zinc-blende GaSb [F-43m], Ga on Sb's site next to Si on Sb's site | hybrid DFT (HSE06) (remark: Ga_Sb(-1) may not be converged) | pairing energy (isolated defects minus complex) for (Ga(Sb)-Si(Sb))′′ formed from Ga(Sb)′ + Si(Sb)′: -0.26 eV
Cu2ZnSnTe2Se2 [C2, monoclinic] | HSE06 with spin–orbit coupling | intrinsic conductivity normalised by the relaxation time τ at room temperature: 5.7e-05 ×10¹⁸ per Ω m s | intrinsic conductivity normalised by the relaxation time τ at 600 K: 0.024 ×10¹⁸ per Ω m s | intrinsic conductivity normalised by the relaxation time τ at 900 K: 0.25 ×10¹⁸ per Ω m s
CrRuO4 [I41md, tetragonal] | r²SCAN+U | Ru quadrupolar coupling constant CQ (absolute value): 33.2 MHz | highest Ru NQR frequency: 9.76 MHz
Y2RuPt [P4/mmm, tetragonal] | DFT (r2SCAN) | Y–Pt nearest-neighbor distance: 2.98 angstrom | Y–Ru nearest-neighbor distance: 2.98 angstrom
Sr2Ni3CuSi2(10-10) slab [P3m1, trigonal], terminated by SrNiCu over 2 Si | DFT (r2SCAN) | vacuum work function: 3.07 eV
Tl2Ag2GeTe4 [Fmm2, orthorhombic] | r²SCAN+rVV10 | formation energy: -0.19 eV per atom
Pd3Ag2Sn [Cmmm, orthorhombic] | OFR2 | theoretical VBM–CBM gap: 0.00 eV
Ga7C [P21/c] | DFT (r2SCAN) | mass per unit volume: 5.51 g/cm³ | energy relative to the most stable decomposition products: 56 meV/atom | cohesion energy: 3.38 eV per atom | density of states at the Fermi energy: 0.25 per eV per atom
CF-type CaAl2O4(001) slab, terminated by O over CaO, from the bulk band edges | DFT (r2SCAN) | conduction band minimum below the vacuum level: 1.45 eV
PrCo3Ga2 [P6/mmm, hexagonal] | DFT (r2SCAN) (remark: metallic, and in good metals electrons carry most of the heat) | bulk modulus divided by modulus of rigidity: 2.55 | vl: 4.70 km/s | sound velocity vT (shear mode): 2.39 km/s | average speed of sound: 2.67 km/s | Debye temperature TD: 319 K | minimum lattice thermal conductivity κ_min: 0.85 W/(m·K)
Y8As3S4 [C2/m] | DFT (r2SCAN) | wavelength of the dip in reflectivity: 450 nm | minimum reflectance of the dip: 22 %
Al4SnSb [P4/mmm, tetragonal] | MACE-MPA-0 (machine-learned potential) | minimum optical phonon frequency ω_min at the Γ point (imaginary modes negative): 48.39 cm⁻¹